Calculated properties

Co<sub>2</sub>Fe<sub>3</sub>Mn<sub>3</sub> (P2<sub>1</sub>/m), SL with (m, n) = (2, 2) | MEAM (force field) | shear modulus (Hill average): 37.62 GPa | Young's modulus (Hill average): 105.2 GPa | Poisson's ratio (Hill average): 0.399 | longitudinal speed of sound in a polycrystal: 5.287 km/s | transverse speed of sound in a polycrystal: 2.172 km/s | elastic Debye temperature: 322.2 K
HgIn<sub>4</sub>SeTe<sub>2</sub> (P2/m), 4 GPa | r2SCAN | volume: 26.2 Å³/atom
ordered Cd<sub>0.75</sub>Hg<sub>0.25</sub>Te (R3m), 1 GPa | Stillinger-Weber (force field) | lowest optical phonon at the zone centre (negative if imaginary): 31.63 cm⁻¹
FeSr<sub>2</sub>O<sub>3</sub>Cl (P4/nmm) | r2SCAN+U | distance to the next valence band of its spin: 0.00 eV